Simulation summary

Formula; Symmetry; Method; Result
BaZn(CO3)2; P2_12_12_1; r²SCANh; "conventional cell volume 518.8 Å³; number of atoms in the cell 40"
RaSrI4; Pmn21; HSEsol; "unit cell volume 495.4 Å³; number of atoms in the cell 12"
ZrTaNb2N4; Pmm2; SevenNet-l3i5 (machine-learned potential); unit cell volume (Z = 1) 89.31 Å³
Ir2PtNiAl4; P4mm; r²SCAN+rVV10; volume of the conventional unit cell (8 atoms) 105.4 Å³
BaCaF2; R-3m; CAM-B3LYP; cell volume (hexagonal axes, 12 atoms) 317.1 Å³
HgSnSeTe; Amm2; r²SCAN+rVV10; "cell volume 227.0 Å³; number of atoms in the cell 8; volume per atom 28.38 Å³"
BiHg4Se2Cl5; P2_1/c; r²SCAN+rVV10; "cell volume V 1382 Å³; number of atoms in the cell 48"
HfZrSe2Te2; C2/m; rVV10; unit-cell volume (12 atoms) 349.1 Å³
ScAgS2; R3m; PET-OMAD-S (machine-learned potential); cell volume V (hexagonal axes, Z = 3) 240.2 Å³
hcp Ho; P6_3/mmc; vdW-DF2; unit cell volume (2 atoms) 65.14 Å³
Ca2Pd6B; Fm-3m; r²SCAN; "unit cell volume 572.8 Å³; number of formula units Z 4"
WMoPt2; P4/mmm; r²SCAN; "unit-cell volume 61.09 Å³; number of formula units Z 1"
NaLaTc2O6; Pmn2_1; r²SCAN+rVV10; volume of the conventional unit cell (Z = 2) 236.4 Å³
GaAl2PAs2; P3m1; PBEsol; unit cell volume (Z = 1) 131.9 Å³
Bi4Ge3O12; I-43d; LDA; "cell volume V 1112 Å³; number of formula units Z 4; volume per atom 14.63 Å³"
ZrVCu2Ge4; P4mm; PBEsol; "conventional cell volume 119.2 Å³; number of formula units Z 1; volume per atom 14.90 Å³"
BeCdZn2Te4; Cm; HSE06; "unit cell volume 459.2 Å³; number of formula units Z 2; volume per atom 28.70 Å³"
TaOsSb; F-43m; r²SCAN; "volume of the unit cell 237.6 Å³; number of atoms in the cell 12"
Al5N2As3; R3m; r²SCAN-L; "cell volume (hexagonal axes, 30 atoms) 520.9 Å³; volume per atom 17.36 Å³"
FeO2; I-42d; r²SCAN; "unit-cell volume 178.0 Å³; number of formula units Z 4; volume per atom 14.83 Å³"
LaYLu2O6; P4/mmm; MACE-MPA-0 (machine-learned potential); "volume of the unit cell (10 atoms) 148.9 Å³; volume per atom 14.89 Å³"
CuLi; Pm-3m; r²SCAN; "volume of the conventional unit cell 24.64 Å³; number of atoms in the cell 2; volume per atom 12.32 Å³"
CaMgNi; Pnma; r²SCAN; "unit cell volume 251.5 Å³; number of formula units Z 4"
Li2CaSe2; P-3m1; PBEsol; unit-cell volume (5 atoms) 103.0 Å³